Computed values

When Ga2AgSc in Fm-3m, no. 225 is calculated with GGA-PBEsol, the unit-cell volume is 273.8 Å³ and the number of formula units Z is 4.

We ran GGA-PBEsol on Ta8Co3C in P422 and found that its unit-cell volume is 174.1 Å³, its number of formula units Z is 1 and its volume per atom is 14.51 Å³.

We ran GGA-PBEsol on cubic SnNb3 and found that its unit-cell volume is 145.4 Å³ and its number of atoms in the cell is 8.

We ran r²SCAN on KCN in C2/m, no. 12 and found that its unit-cell volume is 874.1 Å³, its number of atoms in the cell is 48 and its volume per atom is 18.21 Å³.